{"formula": "MgNi₁₂B₅", "sg": "Immm", "xc": "r²SCAN", "energy above hull (E_hull) [meV/atom]": 95, "crystal binding energy relative to isolated atoms [eV per atom]": 5.12, "electronic DOS g(EF) [per eV per atom]": 0.43, "Sommerfeld constant without mass enhancement [mJ/(mol K²)]": 18.2, "theoretical density [g cm⁻³]": 7.79}